With r²SCAN, we obtain for Cl as an interstitial at the interface of TiSi(111) on Si(001) (1.12×10¹⁴ per cm²) (remark: another sort of site lies lower; a lone dopant may differ; an idealized interface; this method failed its lab check) an energy of an interstitial in bulk Si relative to the main interface site of 3.11 eV, a ΔE (interface interstitial minus main interface site) of 0.00 eV, a relative defect energy of X_Si in the interface, referred to the main interface site of -0.42 eV, an energy difference ΔE (Si site in the bulk-like region of TiSi minus main interfacial site) of 2.29 eV and an E_rel of an interstitial in the TiSi interior vs. the main interface site of 4.83 eV.